{"compound": "TiPtIn", "space_group": "P-62m", "method": "GGA-PBEsol", "total spin moment per formula unit [μB]": 0.31}
{"compound": "Ti2V3P5", "space_group": "P6_3/mmc", "method": "r2SCAN+rVV10", "total spin moment per formula unit [μB]": 0.00}
{"compound": "Rb3Au2Br", "space_group": "P4/mmm", "method": "r²SCAN", "total spin moment per formula unit [μB]": 0.00}
{"compound": "K7LaIrTa7O24", "space_group": "F222", "method": "r²SCAN", "total spin moment per formula unit [μB]": 0.00}
{"compound": "Mn2SnO6", "space_group": "P-31m", "method": "r²SCAN", "total spin moment per formula unit [μB]": 0.00}
{"compound": "Li3CoFeO5", "space_group": "P21", "method": "r2SCAN+U", "total spin moment per formula unit [μB]": 0.00}
{"compound": "Cu2GeO5", "space_group": "P-1", "method": "r²SCAN", "total spin moment per formula unit [μB]": 2.0}
{"compound": "ScInTe3", "space_group": "Cmc2_1", "method": "rev-vdW-DF2", "total spin moment per formula unit [μB]": 0.00}
{"compound": "NaCuFeF6", "space_group": "C2", "method": "r²SCAN", "total spin moment per formula unit [μB]": 4.00}
{"compound": "FeAl", "space_group": "Imma", "method": "HSE", "remark": "other calculations of this phase find no net moment", "total spin moment per formula unit [μB]": 2.48}
{"compound": "Pt4CoCu5", "space_group": "C2/m", "method": "GGA-PBEsol", "remark": "another spin order may be lower", "total spin moment per formula unit [μB]": 2.57}
{"compound": "Sc2CoSiN4", "space_group": "P-6m2", "method": "GGA-PBE", "remark": "doubtful; another spin order may be lower", "total spin moment per formula unit [μB]": 1.44}
{"compound": "Gd4CBi2", "space_group": "I4/mmm", "method": "r²SCAN", "total spin moment per formula unit [μB]": 29.95}
{"compound": "CrMnRu", "space_group": "Imma", "method": "r²SCAN", "total spin moment per formula unit [μB]": 0.56}
{"compound": "Co3(BO3)2", "space_group": "R3c", "method": "r²SCAN", "total spin moment per formula unit [μB]": 0.00}
{"compound": "BeSiO3", "space_group": "Ibca", "method": "HSE", "total spin moment per formula unit [μB]": 0.00}
{"compound": "CoTeMoO6", "space_group": "P2_12_12", "method": "r²SCAN", "remark": "not the ground state", "total spin moment per formula unit [μB]": 3.00}
{"compound": "TlInSiF6", "space_group": "Fmm2", "method": "r2SCAN+rVV10", "total spin moment per formula unit [μB]": 0.00}
{"compound": "SrMoFe", "space_group": "P4/nmm", "method": "r²SCAN", "total spin moment per formula unit [μB]": 0.00}
{"compound": "LiScAuAl", "space_group": "F-43m", "method": "r²SCAN", "total spin moment per formula unit [μB]": 0.00}
{"compound": "CaTh4(AsO4)6", "space_group": "C2", "method": "r²SCAN", "total spin moment per formula unit [μB]": 0.00}
{"compound": "CeMgF6", "space_group": "P21/c", "method": "r2SCAN+U", "total spin moment per formula unit [μB]": 0.00}
{"compound": "Mn2CuAl5", "space_group": "Amm2", "method": "GGA-PBEsol", "remark": "another spin order may be lower", "total spin moment per formula unit [μB]": 4.09}
{"compound": "Rb4Ge2Sb2OS7Br2", "space_group": "P1", "method": "vdW-DF-cx", "total spin moment per formula unit [μB]": 0.00}
{"compound": "Gd12Co6Sn", "space_group": "Im-3", "method": "PBE+U", "remark": "another spin order may be lower", "total spin moment per formula unit [μB]": 85.01}
{"compound": "Ac2MgSiN4", "space_group": "P2_1/m", "method": "r²SCAN", "total spin moment per formula unit [μB]": 0.00}
{"compound": "LaNd3Ga4O12", "space_group": "Pm", "method": "r²SCAN", "remark": "4f moments left out", "total spin moment per formula unit [μB]": 0.00}
{"compound": "ErB2C2", "space_group": "P4/mbm", "method": "r²SCAN", "remark": "4f moments left out", "total spin moment per formula unit [μB]": 0.00}
{"compound": "KNaLiNiO2", "space_group": "I-4m2", "method": "GGA-PBEsol", "remark": "another spin order may be lower", "total spin moment per formula unit [μB]": 1.00}
{"compound": "CoAu2AgIn", "space_group": "P3m1", "method": "TM", "remark": "another spin order may be lower", "total spin moment per formula unit [μB]": 1.79}
{"compound": "Nb3NiSe6", "space_group": "P6_322", "method": "GGA-PBE", "remark": "not the ground state", "total spin moment per formula unit [μB]": 1.43}
{"compound": "NbMnGa", "space_group": "P6_3/mmc", "method": "rMGGAC", "remark": "another spin order may be lower", "total spin moment per formula unit [μB]": 2.76}